Simulation summary

Formula	Space group	Functional	Remark	Result
Mn3V3Si2	Pn-3m	GGA-PBEsol	doubtful	conventional cell volume 188.0 Å³; number of formula units Z 2
ordered Sr<sub>0.5</sub>Ca<sub>0.5</sub>Mg	C2/m	SevenNet-0 (machine-learned potential)	-	conventional cell volume (8 atoms) 272.6 Å³
BeScSi	P-6m2	r²SCAN	-	conventional cell volume 45.30 Å³; number of formula units Z 1; volume per atom 15.10 Å³
AlYGe	P-6m2	r²SCAN	-	conventional cell volume (Z = 1) 62.04 Å³; volume per atom 20.68 Å³
Y4O4S3	Amm2	r²SCAN	-	conventional cell volume (Z = 2) 372.0 Å³
InNb<sub>2</sub>Ti<sub>2</sub>	C2/m	PET-OMAD-S (machine-learned potential)	-	conventional cell volume 178.6 Å³; number of formula units Z 2; volume per atom 17.86 Å³
CdLiI<sub>3</sub>	P-3m1	r²SCAN+rVV10	-	conventional cell volume (10 atoms) 347.3 Å³
PdSc<sub>2</sub>Si<sub>2</sub>	P4/mbm	WC	-	conventional cell volume 166.1 Å³; number of atoms in the cell 10
cesium lead iodide dibromide (CsPbIBr<sub>2</sub>)	Pnma	r²SCAN+rVV10	-	conventional cell volume (20 atoms) 790.4 Å³
SnCa<sub>8</sub>N<sub>2</sub>	Immm	optB86b-vdW	-	conventional cell volume (Z = 2) 601.7 Å³
caesium nickel chloride (CsNiCl<sub>3</sub>)	P6<sub>3</sub>/mmc	r²SCAN+U	-	conventional cell volume (10 atoms) 270.8 Å³
BaSeBr	Immm	optPBE-vdW	-	conventional cell volume (12 atoms) 447.6 Å³
ZnCsP	P6<sub>3</sub>/mmc	SCAN	-	conventional cell volume 168.6 Å³; number of atoms in the cell 6; volume per atom 28.10 Å³
Ni<sub>2</sub>BaAs<sub>2</sub>	C2/m	GGA-PBE	-	conventional cell volume (10 atoms) 205.0 Å³
rhombohedral lanthanum aluminium oxide	R-3c	BEEF-vdW	-	conventional cell volume (hexagonal axes) 337.2 Å³; number of atoms in the cell 30
BiNb<sub>2</sub>TaO<sub>10</sub>	Amm2	r²SCAN	-	conventional cell volume 493.2 Å³; number of atoms in the cell 28
Bi<sub>2</sub>O<sub>2</sub>BrCl	P4mm	r²SCAN+rVV10	-	conventional cell volume 118.3 Å³; number of formula units Z 1
CdCa<sub>5</sub>	P4/mmm	HSE	-	conventional cell volume (Z = 1) 232.6 Å³
Zn<sub>2</sub>BeSe<sub>2</sub>Te	P3m1	GGA-PBEsol	-	conventional cell volume 133.2 Å³; number of formula units Z 1
HgCd<sub>2</sub>Se<sub>3</sub>	I-4m2	PET-OMAD-S (machine-learned potential)	-	conventional cell volume (12 atoms) 340.3 Å³; volume per atom 28.36 Å³
Sn<sub>2</sub>Ge<sub>7</sub>Si	Cm	r²SCAN	-	conventional cell volume 494.8 Å³; number of formula units Z 2
AuYSb	P6<sub>3</sub>/mmc	r²SCAN	-	conventional cell volume (Z = 4) 295.2 Å³
ZnNb<sub>2</sub>Ta<sub>3</sub>	P4/mmm	GGA-PBEsol	-	conventional cell volume 101.5 Å³; number of atoms in the cell 6
Pt<sub>6</sub>SiGe<sub>2</sub>	P-6	GGA-PBEsol	-	conventional cell volume 134.2 Å³; number of formula units Z 1
hafnium tritelluride (HfTe<sub>3</sub>)	P2<sub>1</sub>/m	rev-vdW-DF2	-	conventional cell volume 230.2 Å³; number of formula units Z 2; volume per atom 28.78 Å³
iron monoxide (FeO)	Fm-3m	GGA-PBE	-	conventional cell volume (Z = 4) 80.11 Å³; volume per atom 10.01 Å³
CdZn3S2Te2	Cmm2	GGA-PBEsol	-	conventional cell volume 395.8 Å³; number of atoms in the cell 16
lead(II) hydride (PbH<sub>2</sub>)	Pnma	GGA-PBE	doubtful: it relaxed to a cell whose proportions differ from the given one's by over 8%	conventional cell volume (Z = 4) 220.2 Å³
C<sub>10</sub>Br<sub>8</sub>	P2<sub>1</sub>/c	PET-MAD-S 1.6+D3(BJ) (machine-learned potential)	-	conventional cell volume (Z = 2) 763.8 Å³; volume per atom 21.22 Å³
Al<sub>4</sub>InCuS<sub>8</sub>	R3m	r²SCAN	-	conventional cell volume (hexagonal axes, 42 atoms) 777.0 Å³
antiperovskite Ti3InC	Pm-3m	DFT-LDA	-	conventional cell volume 72.11 Å³; number of atoms in the cell 5
Al<sub>3</sub>Sc<sub>2</sub>BN<sub>6</sub>	P3m1	DFT-LDA	-	conventional cell volume 128.1 Å³; number of formula units Z 1